When DySiO (R-3m) is calculated with r2SCAN+rVV10, the unit-cell volume (hexagonal axes) is 305.8 Å³, the number of formula units Z is 6 and the volume per atom is 16.99 Å³.
When FeSiO<sub>3</sub> orthopyroxene is calculated with BLYP, the unit-cell volume (80 atoms) is 1013 Å³.